{"formula": "PSbSn", "sg": "Pbam", "xc": "r2SCAN+rVV10, harmonic", "upper-to-lower edge frequency ratio of the lowest phonon band gap (r2SCAN, 1 if no gap)": 1.05, "r2SCAN ZPE [meV atom⁻¹]": 30.8, "phonon entropy at 298 K calculated with r2SCAN [J/(mol K)]": 110.4}
{"formula": "Ge2NdNi2", "sg": "I4/mmm", "xc": "r²SCAN", "constant-volume heat capacity at 50 K [J/(mol K)]": 39.5, "constant-volume heat capacity at 100 K [J/(mol K)]": 82.5, "constant-volume heat capacity at 200 K [J/(mol K)]": 110.5, "constant-volume heat capacity at 298 K [J/(mol K)]": 118.0, "constant-volume heat capacity at 600 K [J/(mol K)]": 123.0, "constant-volume heat capacity at 1000 K [J/(mol K)]": 124.0}
{"formula": "As2MnV", "sg": "Pmc2_1", "xc": "r²SCAN", "energy above the convex hull [meV atom⁻¹]": 37, "cohesive energy (E_coh) [eV per atom]": 3.93, "DOS at the Fermi level [per eV per atom]": 0.42, "γ_band [mJ/(mol K²)]": 4.00, "mass density [g/cm^3]": 6.43}
{"formula": "antiperovskite CSc3Tl", "xc": "GGA-PBEsol", "lowest q = 0 optical phonon frequency ν_opt (minus sign if imaginary) [cm^-1]": 117.4, "mean linear expansion coefficient α at room temperature [ppm/°C]": 8.336, "thermodynamic Grüneisen parameter γ_th at room temperature": 1.339, "Cp (300 K) [J/(mol K)]": 109.60, "S(298.15 K) [J/(mol K)]": 138.50}
{"formula": "Al2Ba", "sg": "P4/nmm", "xc": "r²SCAN", "energy above the convex hull [meV atom⁻¹]": 5, "cohesive energy (E_coh) [eV per atom]": 3.36, "DOS at the Fermi level [per eV per atom]": 0.25, "γ_band [mJ/(mol K²)]": 1.74, "mass density [g/cm^3]": 3.61}
{"formula": "Sr3InO", "sg": "C2/c", "xc": "r2SCAN+rVV10", "energy above the convex hull [meV atom⁻¹]": 114, "cohesive energy (E_coh) [eV per atom]": 3.65, "DOS at the Fermi level [per eV per atom]": 0.35, "γ_band [mJ/(mol K²)]": 4.10, "mass density [g/cm^3]": 4.11}
{"formula": "Ba2Ga7Pt", "sg": "P-4m2", "xc": "r²SCAN", "energy above the convex hull [meV atom⁻¹]": 43, "cohesive energy (E_coh) [eV per atom]": 3.53, "DOS at the Fermi level [per eV per atom]": 0.44, "γ_band [mJ/(mol K²)]": 10.3, "mass density [g/cm^3]": 7.22, "ΔH_f (incl. SOC) [eV per atom]": -0.561}
{"formula": "Ba3Mn2S7", "sg": "I4/mmm", "xc": "r²SCAN", "vibrational entropy at 50 K [J/(mol K)]": 55, "vibrational entropy at 100 K [J/(mol K)]": 164, "vibrational entropy at 200 K [J/(mol K)]": 332, "vibrational entropy at 298 K [J/(mol K)]": 443, "vibrational entropy at 600 K [J/(mol K)]": 647, "vibrational entropy at 1000 K [J/(mol K)]": 799}
{"formula": "TiNbWN3", "sg": "P-6", "xc": "PBEsol+DMFT", "Sommerfeld constant [mJ/(mol K²)]": 0.732}
{"formula": "Fe2GaMg3", "sg": "Fd-3m", "xc": "r²SCAN", "energy above the convex hull [meV atom⁻¹]": 43, "cohesive energy (E_coh) [eV per atom]": 2.93, "DOS at the Fermi level [per eV per atom]": 0.39, "γ_band [mJ/(mol K²)]": 5.52, "mass density [g/cm^3]": 4.07}
{"formula": "Sc4RuGa", "sg": "P4/mmm", "xc": "r²SCAN", "energy above the convex hull [meV atom⁻¹]": 74, "cohesive energy (E_coh) [eV per atom]": 4.66, "DOS at the Fermi level [per eV per atom]": 0.79, "γ_band [mJ/(mol K²)]": 11.16, "mass density [g/cm^3]": 4.83}
{"formula": "orthorhombic BaGe2", "xc": "r²SCAN", "constant-volume heat capacity at 50 K [J/(mol K)]": 37.5, "constant-volume heat capacity at 100 K [J/(mol K)]": 57.9, "constant-volume heat capacity at 200 K [J/(mol K)]": 69.3, "constant-volume heat capacity at 298 K [J/(mol K)]": 72.3, "constant-volume heat capacity at 600 K [J/(mol K)]": 74.1, "constant-volume heat capacity at 1000 K [J/(mol K)]": 74.7}